DFT results

CaCu4MgSb4Sr2 (space group C2/m), -0.5% equibiaxial strain in (001); HSE06; D(E) averaged from about 0.4 eV below to about 0.4 eV above E_F: 0.053 states/eV per atom
Ge3NbO8 (space group Cmmm); HSE06; D(E) averaged from about 0.4 eV below to about 0.4 eV above E_F: 0.124 states/eV per atom
Sn3C2Ge (space group Cm); LDA; D(E) averaged from about 0.4 eV below to about 0.4 eV above E_F: 0.076 states/eV per atom
BaCaGe2Rh2 (space group P4mm), substitutional Sb on the Ge site (SbGe) (site 2 of 2), 1/8 substitution; AM05 (remark: doubtful: the average over energy may be far from the value at the Fermi level itself, and can even change the other way); D(E) averaged from about 0.4 eV below to about 0.4 eV above E_F: 0.546 states/eV per atom
Cu3SbSe4 (space group I-42m), substitutional Ti on the Sb site (TiSb), 1/4 substitution; r2SCAN; D(E) averaged from about 0.4 eV below to about 0.4 eV above E_F: 0.410 states/eV per atom
Mo2NbTe8W (space group P-6m2), substitutional As on the Te site (AsTe) (site 4 of 4), 1/32 substitution; BEEF-vdW (remark: doubtful: the cells may differ in a second way, such as a distortion that only some of them made, so their differences needn't come from the stated change); D(E) averaged from about 0.4 eV below to about 0.4 eV above E_F: 0.430 states/eV per atom
Al4Co5Fe2Mn (space group I4/mmm); PBEsol; D(E) averaged from about 0.4 eV below to about 0.4 eV above E_F: 0.656 states/eV per atom; spin polarization near the Fermi level: -36.77 %; Hill shear modulus: 92.16 GPa; VRH Young's modulus: 237.4 GPa; maximum zone-centre phonon frequency ω_max of the modelled cell: 390.2 cm^-1; maximum spin magnetic moment on a single atom: 2.783 μB
ZrTeS2 (space group Pm); rev-vdW-DF2; D(E) averaged from about 0.4 eV below to about 0.4 eV above E_F: 0.166 states/eV per atom; enthalpy of mixing ΔH_mix from the P21/m end members ZrS3 and ZrTe3: 79.18 meV/atom
Ir2U (space group Fd-3m); HSE06; D(E) averaged from about 0.4 eV below to about 0.4 eV above E_F: 0.766 states/eV per atom; spin polarization near the Fermi level: 11.83 %; maximum spin magnetic moment on a single atom: 1.769 μB
hexagonal Ti5Sn3 (space group P6_3/mcm, hexagonal), K dopant on a Ti site (15-fold site), sublattice concentration 1/20; r2SCAN; D(E) averaged from about 0.4 eV below to about 0.4 eV above E_F: 0.830 states/eV per atom
LaO6OsRb2 (space group Fm-3m), substitutional Zr on the La site (ZrLa), 1/4 substitution; BEEF-vdW; D(E) averaged from about 0.4 eV below to about 0.4 eV above E_F: 0.567 states/eV per atom
HfNiCuIn (space group P-3m1), Nb substituting for Hf, 1 in 8; HSE06; D(E) averaged from about 0.4 eV below to about 0.4 eV above E_F: 0.384 states/eV per atom
GeTi3 (space group Cmcm); r2SCAN; D(E) averaged from about 0.4 eV below to about 0.4 eV above E_F: 0.870 states/eV per atom
Nb3V (space group Fm-3m), neutral Nb vacancy (Vac_Nb) (next to 8 Nb), 32-atom simulation cell; TM; D(E) averaged from about 0.4 eV below to about 0.4 eV above E_F: 1.335 states/eV per atom
Cu4Ni (space group I4/mmm), neutral Cu vacancy (VCu) (next to 8 Cu and 4 Ni), 25-atom simulation cell; r2SCAN; D(E) averaged from about 0.4 eV below to about 0.4 eV above E_F: 0.650 states/eV per atom
Hf2N4Ti3 (space group P-3m1); PBEsol; D(E) averaged from about 0.4 eV below to about 0.4 eV above E_F: 0.495 states/eV per atom